DFT results

We ran r2SCAN meta-GGA on Sr<sub>6</sub>Rh<sub>2</sub>Pt in No. 162 and found that its unit-cell volume is 325.1 Å³ and its number of atoms in the cell is 9.
When Ce3GeO8 in I-42m is calculated with r2SCAN meta-GGA, the cell volume V (Z = 2) is 313.4 Å³.
When NiPtGeSi in Pmn21 is calculated with SevenNet-0 (machine-learned potential), the volume of the conventional unit cell is 116.1 Å³, the number of formula units Z is 2 and the volume per atom is 14.52 Å³.
When SrAl<sub>2</sub>Te<sub>4</sub> in No. 97 is calculated with r2SCAN+rVV10, the unit-cell volume (14 atoms) is 462.0 Å³.
We ran r2SCAN meta-GGA on PbSi<sub>2</sub>O<sub>6</sub> in No. 162 and found that its cell volume V is 87.39 Å³ and its number of atoms in the cell is 9.
When MoRuIrO<sub>6</sub> in No. 164 is calculated with MACE-MPA-0 (machine-learned potential), the unit cell volume (Z = 2) is 182.6 Å³.
We ran r2SCAN meta-GGA on Mg<sub>4</sub>CdTe<sub>5</sub> in No. 160 and found that its conventional cell volume (hexagonal axes, 30 atoms) is 1022 Å³.
We ran r2SCAN+D3(BJ) on ZrSe<sub>2</sub>Cl<sub>2</sub> in No. 12 and found that its volume of the conventional unit cell is 495.4 Å³ and its number of formula units Z is 4.
When zincblende SiGe in No. 216 is calculated with DFT-LDA, the cell volume V is 166.1 Å³ and the number of formula units Z is 4.
We ran r2SCAN meta-GGA on Zr<sub>4</sub>Ir<sub>2</sub>N in No. 227 and found that its volume of the conventional unit cell is 1917 Å³ and its number of atoms in the cell is 112.
When PdNiGe<sub>2</sub> in No. 11 is calculated with DFT (PBEsol), the cell volume V (8 atoms) is 116.1 Å³.
We ran r2SCAN meta-GGA on MgTh<sub>2</sub>O<sub>4</sub>Se in No. 123 and found that its unit cell volume is 134.5 Å³ and its number of atoms in the cell is 8.